Computed values

[r²SCAN] Ag3F (Pmm2, no. 25): visible transmittance T_vis at a film thickness of 10 nm = 58 %, width of the photon-energy range with hyperbolic dispersion = 1.26 eV, absorptive part ε2 of the interband dielectric function averaged from 800 to 2500 nm = 0.62
[r²SCAN] GaBa3Sb2O9 (P-3m1, no. 164): visible transmittance T_vis at a film thickness of 10 nm = 94 %, width of the photon-energy range with hyperbolic dispersion = 0.56 eV, absorptive part ε2 of the interband dielectric function averaged from 800 to 2500 nm = 1.7
[r²SCAN] In2Sr3Si2 (Immm, no. 71): visible transmittance T_vis at a film thickness of 10 nm = 28 %, width of the photon-energy range with hyperbolic dispersion = 0.32 eV, absorptive part ε2 of the interband dielectric function averaged from 800 to 2500 nm = 9.4
[r²SCAN] hcp Au (P63/mmc): visible transmittance T_vis at a film thickness of 10 nm = 48 %, width of the photon-energy range with hyperbolic dispersion = 0.00 eV, absorptive part ε2 of the interband dielectric function averaged from 800 to 2500 nm = 0.37